Computed values

According to derived from HSE06, and from the study of self-trapping (r²SCAN+rVV10, with the carrier's self-interaction removed), with any spin-orbit correction, Cs<sub>9</sub>Rb<sub>10</sub>In(N<sub>3</sub>)<sub>20</sub> (space group #1) has a calculated E<sub>g</sub> (incl. any SOC shift) − STH level depth of 1.93 eV.